Calculated properties

Task: estimate the PBEsol+DMFT result for Co2Ni2GeSi in #99.
Answer: largest local d moment surviving at long times in the paramagnet 0.457 μ_B, highest instantaneous on-site magnetic moment of the d electrons 1.430 μ_B and quasiparticle mass enhancement 1.617

Q: What does PBEsol+DMFT give for SrCuSe2 in Cmcm (+1.2% biaxial strain in the (001) plane)?
A: The largest local d moment surviving at long times in the paramagnet is 0.009 μ_B, the highest instantaneous on-site magnetic moment of the d electrons is 0.423 μ_B and the quasiparticle mass enhancement is 1.006.

Task: estimate the PBEsol+DMFT result for PdGeS2Se in #12 (+0.75% (010) biaxial strain).
Answer: largest local d moment surviving at long times in the paramagnet 0.000 μ_B and highest instantaneous on-site magnetic moment of the d electrons 0.813 μ_B

Q: What does PBEsol+DMFT give for MnPd4Ni in P-1?
A: The largest local d moment surviving at long times in the paramagnet is 4.017 μ_B and the highest instantaneous on-site magnetic moment of the d electrons is 4.105 μ_B.